DFT results

PET-OMat-S (machine-learned potential) run on ZnSeO₃ (Pbca) finished: volume of the unit cell (40 atoms) = 573.6 Å³, volume per atom = 14.34 Å³
PET-OMat-S (machine-learned potential) run on AuAgHg₆ (R3̄m) (remark: doubtful: it relaxed to a cell whose proportions differ from the given one's by over 8%) finished: conventional cell volume (hexagonal axes) = 610.2 Å³, number of atoms in the cell = 24
r²SCAN+U run on Li₂FeO₃ (C2/c) finished: unit cell volume = 410.9 Å³, number of formula units Z = 8, volume per atom = 8.560 Å³
GGA-PBEsol run on K₂ZnTe₂ (Ibam) finished: cell volume V (20 atoms) = 692.2 Å³
r²SCAN run on KRb₃Li₄Te₄ (I4mm) finished: unit-cell volume = 768.3 Å³, number of formula units Z = 2
r²SCAN run on In4PSb3 (R3m) finished: cell volume (hexagonal axes) = 786.4 Å³, number of formula units Z = 3
r²SCAN run on Ta3HfO8 (Cmmm) finished: unit cell volume = 248.7 Å³, number of formula units Z = 2
MACE-MPA-0 (machine-learned potential) run on Hf3ZrO2 (C2/m) finished: unit cell volume = 371.1 Å³, number of atoms in the cell = 24, volume per atom = 15.46 Å³